DFT results

With HSE06 hybrid DFT, we obtain for BiMgZnSc3S8 (R3m) a net moment per formula unit of 0.00 μB. With HSE06 hybrid DFT, we obtain for WCo4Al (F-43m) (remark: doubtful; another spin order may be lower) a net moment per formula unit of 5.82 μB. Calculations on HgIF (P2$_1$/m) with HSE06+D3 yield a net moment per formula unit of 0.00 μB. Calculations on NiPa$_2$ (I4/mcm) with r2SCAN meta-GGA yield a net moment per formula unit of 0.00 μB.